DFT results

TaNbMnB4 in Imm2 was studied in r²SCAN, where its shear modulus equals 204 GPa, its Young's modulus equals 486 GPa, its Poisson ratio equals 0.19, its density equals 9.08 g/cm³, its hydrostatic bulk modulus equals 265 GPa and its universal anisotropy index equals 0.12.
Within r²SCAN, Sr4Pt2Au in R-3m is found to have a shear modulus of 17.2 GPa, a Young's modulus of 45.5 GPa, a Poisson ratio of 0.32, a density of 7.66 g/cm³, a hydrostatic bulk modulus of 41.9 GPa and a universal anisotropy index of 0.77.
Within r²SCAN, GaO3Sr in Pm-3m is found to have a shear modulus of 32 GPa and a Young's modulus of 91 GPa.
γ-trititanium pentoxide was studied in r2SCAN+U, where its shear modulus equals 87 GPa and its Young's modulus equals 227 GPa.
B2S2O9 in C2 was studied in r2SCAN+rVV10, where its shear modulus equals 41.7 GPa, its Young's modulus equals 93.9 GPa, its Poisson ratio equals 0.13, its density equals 2.81 g/cm³, its hydrostatic bulk modulus equals 29.3 GPa and its universal anisotropy index equals 2.9.
DyGa4Ni in Cmcm was studied in r²SCAN, where its shear modulus equals 53.5 GPa, its Young's modulus equals 136 GPa, its Poisson ratio equals 0.27, its density equals 8.29 g/cm³, its hydrostatic bulk modulus equals 99.6 GPa and its universal anisotropy index equals 0.28.
BiTi7 in I4/mmm was studied in r²SCAN, where its shear modulus equals 39.7 GPa, its Young's modulus equals 106 GPa, its Poisson ratio equals 0.33, its density equals 6.18 g/cm³, its hydrostatic bulk modulus equals 107 GPa and its universal anisotropy index equals 6.5.
Li2MnSiO4 (lithium manganese silicate) in Pc was studied in r2SCAN+U, where its shear modulus equals 42.2 GPa, its Young's modulus equals 109 GPa, its Poisson ratio equals 0.29, its density equals 3.14 g/cm³, its hydrostatic bulk modulus equals 88.1 GPa and its universal anisotropy index equals 0.06.
NbNi9As2 in P4/mmm was studied in r²SCAN, where its shear modulus equals 76.5 GPa, its Young's modulus equals 204 GPa, its Poisson ratio equals 0.33, its density equals 9.24 g/cm³, its hydrostatic bulk modulus equals 202 GPa and its universal anisotropy index equals 0.12.
Within r²SCAN, NiRuZr4 in I422 is found to have a shear modulus of 20.9 GPa, a Young's modulus of 59.3 GPa, a Poisson ratio of 0.42, a density of 7.52 g/cm³, a hydrostatic bulk modulus of 116 GPa and a universal anisotropy index of 2.9.
Within r²SCAN, BaCaGeO4 in P21/m is found to have a shear modulus of 26.4 GPa, a Young's modulus of 69.6 GPa, a Poisson ratio of 0.32, a density of 4.63 g/cm³, a hydrostatic bulk modulus of 59.3 GPa and a universal anisotropy index of 2.6.
MgPt3O8 in R-3m was studied in r2SCAN+rVV10, where its shear modulus equals 45.1 GPa, its Young's modulus equals 115 GPa, its Poisson ratio equals 0.27, its density equals 8.80 g/cm³, its hydrostatic bulk modulus equals 56.8 GPa and its universal anisotropy index equals 7.4.